We ran r2SCAN with spin–orbit coupling on holes in CaZnO2 (space group P3_121) (remark: The holes are so heavy that they may hop rather than move in bands, which the calculation assumes) and found that its S at carrier concentration 1e+18 cm⁻³ and T = 600 K is 855 μV K⁻¹, its S at carrier concentration 1e+19 cm⁻³ and T = 600 K is 656 μV K⁻¹, its S at carrier concentration 1e+20 cm⁻³ and T = 600 K is 458 μV K⁻¹ and its S at carrier concentration 1e+21 cm⁻³ and T = 600 K is 261 μV K⁻¹. We ran HSE06 with spin–orbit coupling on holes in InAl(BO3)2 (space group R-3) and found that its S at carrier concentration 1e+18 cm⁻³ and T = 600 K is 862 μV K⁻¹, its S at carrier concentration 1e+19 cm⁻³ and T = 600 K is 664 μV K⁻¹, its S at carrier concentration 1e+20 cm⁻³ and T = 600 K is 466 μV K⁻¹ and its S at carrier concentration 1e+21 cm⁻³ and T = 600 K is 269 μV K⁻¹. We ran HSE06 with spin–orbit coupling on electrons in La3Au3Bi4 (space group I-43d) and found that its S at carrier concentration 1e+18 cm⁻³ and T = 600 K is -406 μV K⁻¹, its S at carrier concentration 1e+19 cm⁻³ and T = 600 K is -375 μV K⁻¹, its S at carrier concentration 1e+20 cm⁻³ and T = 600 K is -197 μV K⁻¹ and its S at carrier concentration 1e+21 cm⁻³ and T = 600 K is -62 μV K⁻¹. When electrons in BaNi2S4 (space group P2_1/m) is calculated with HSE06 with spin–orbit coupling, the S at carrier concentration 1e+18 cm⁻³ and T = 600 K is -650 μV K⁻¹, the S at carrier concentration 1e+19 cm⁻³ and T = 600 K is -452 μV K⁻¹, the S at carrier concentration 1e+20 cm⁻³ and T = 600 K is -258 μV K⁻¹ and the S at carrier concentration 1e+21 cm⁻³ and T = 600 K is -94 μV K⁻¹. When electrons in Cs4CaMg3F12 (space group R-3m) is calculated with HSE06 with spin–orbit coupling, the S at carrier concentration 1e+18 cm⁻³ and T = 600 K is -480 μV K⁻¹, the S at carrier concentration 1e+19 cm⁻³ and T = 600 K is -285 μV K⁻¹ and the S at carrier concentration 1e+20 cm⁻³ and T = 600 K is -115 μV K⁻¹. We ran HSE06 with spin–orbit coupling on holes in BaAl4O7 (space group Pnma) (remark: The holes are so heavy that they may hop rather than move in bands, which the calculation assumes) and found that its S at carrier concentration 1e+18 cm⁻³ and T = 600 K is 825 μV K⁻¹, its S at carrier concentration 1e+19 cm⁻³ and T = 600 K is 627 μV K⁻¹, its S at carrier concentration 1e+20 cm⁻³ and T = 600 K is 428 μV K⁻¹ and its S at carrier concentration 1e+21 cm⁻³ and T = 600 K is 230 μV K⁻¹. We ran r2SCAN with spin–orbit coupling on holes in epsilon-VO(PO4) (space group Cc) and found that its S at carrier concentration 1e+18 cm⁻³ and T = 600 K is 789 μV K⁻¹, its S at carrier concentration 1e+19 cm⁻³ and T = 600 K is 591 μV K⁻¹, its S at carrier concentration 1e+20 cm⁻³ and T = 600 K is 393 μV K⁻¹ and its S at carrier concentration 1e+21 cm⁻³ and T = 600 K is 196 μV K⁻¹. We ran r2SCAN with spin–orbit coupling on holes in MgCdSeS (space group P3m1) and found that its S at carrier concentration 1e+18 cm⁻³ and T = 600 K is 593 μV K⁻¹, its S at carrier concentration 1e+19 cm⁻³ and T = 600 K is 396 μV K⁻¹, its S at carrier concentration 1e+20 cm⁻³ and T = 600 K is 211 μV K⁻¹ and its S at carrier concentration 1e+21 cm⁻³ and T = 600 K is 91 μV K⁻¹. When holes in Ca3Al2Si2 (space group Immm) is calculated with HSE06 with spin–orbit coupling, the S at carrier concentration 1e+18 cm⁻³ and T = 600 K is -1 μV K⁻¹, the S at carrier concentration 1e+19 cm⁻³ and T = 600 K is -1 μV K⁻¹, the S at carrier concentration 1e+20 cm⁻³ and T = 600 K is -1 μV K⁻¹ and the S at carrier concentration 1e+21 cm⁻³ and T = 600 K is -5 μV K⁻¹. When electrons in hexagonal Na3P (space group P6_3/mmc) is calculated with HSE06 with spin–orbit coupling, the S at carrier concentration 1e+18 cm⁻³ and T = 600 K is -331 μV K⁻¹, the S at carrier concentration 1e+19 cm⁻³ and T = 600 K is -152 μV K⁻¹ and the S at carrier concentration 1e+20 cm⁻³ and T = 600 K is -49 μV K⁻¹. We ran r2SCAN with spin–orbit coupling on holes in Y3CuGeS7 (space group P6_3) and found that its S at carrier concentration 1e+18 cm⁻³ and T = 600 K is 661 μV K⁻¹, its S at carrier concentration 1e+19 cm⁻³ and T = 600 K is 463 μV K⁻¹, its S at carrier concentration 1e+20 cm⁻³ and T = 600 K is 268 μV K⁻¹ and its S at carrier concentration 1e+21 cm⁻³ and T = 600 K is 90 μV K⁻¹. We ran r2SCAN with spin–orbit coupling on holes in FeRuP4 (space group P2/m) (remark: The undoped crystal's own electrons and holes change the coefficient by 10 μV/K or more up to 10¹⁹ per cm³ at 600 K and up to 10²⁰ at 900 K, and the second set's often at heavier doping and lower temperature too. Those values hang on the gap, and on giving electrons and holes the same relaxation time. r2SCAN usually makes a gap too narrow. HSE06 gives these bands a gap of 1.11 eV) and found that its S at carrier concentration 1e+18 cm⁻³ and T = 600 K is 211 μV K⁻¹, its S at carrier concentration 1e+19 cm⁻³ and T = 600 K is 466 μV K⁻¹, its S at carrier concentration 1e+20 cm⁻³ and T = 600 K is 319 μV K⁻¹ and its S at carrier concentration 1e+21 cm⁻³ and T = 600 K is 149 μV K⁻¹. When holes in ZrSnO4 (space group I-4m2) is calculated with r2SCAN with spin–orbit coupling, the S at carrier concentration 1e+18 cm⁻³ and T = 600 K is 855 μV K⁻¹, the S at carrier concentration 1e+19 cm⁻³ and T = 600 K is 656 μV K⁻¹, the S at carrier concentration 1e+20 cm⁻³ and T = 600 K is 459 μV K⁻¹ and the S at carrier concentration 1e+21 cm⁻³ and T = 600 K is 272 μV K⁻¹. When electrons in Ag2TiTeO6 (space group R3) is calculated with r2SCAN with spin–orbit coupling, the S at carrier concentration 1e+18 cm⁻³ and T = 600 K is -520 μV K⁻¹, the S at carrier concentration 1e+19 cm⁻³ and T = 600 K is -325 μV K⁻¹, the S at carrier concentration 1e+20 cm⁻³ and T = 600 K is -157 μV K⁻¹ and the S at carrier concentration 1e+21 cm⁻³ and T = 600 K is -46 μV K⁻¹. When electrons in As2SeS2 (space group P2_1/c) is calculated with r2SCAN with spin–orbit coupling, the S at carrier concentration 1e+18 cm⁻³ and T = 600 K is -540 μV K⁻¹, the S at carrier concentration 1e+19 cm⁻³ and T = 600 K is -344 μV K⁻¹ and the S at carrier concentration 1e+20 cm⁻³ and T = 600 K is -160 μV K⁻¹. We ran r2SCAN with spin–orbit coupling on electrons in InNbB2O6 (space group Pmn21) and found that its S at carrier concentration 1e+18 cm⁻³ and T = 600 K is -602 μV K⁻¹, its S at carrier concentration 1e+19 cm⁻³ and T = 600 K is -406 μV K⁻¹, its S at carrier concentration 1e+20 cm⁻³ and T = 600 K is -225 μV K⁻¹ and its S at carrier concentration 1e+21 cm⁻³ and T = 600 K is -114 μV K⁻¹.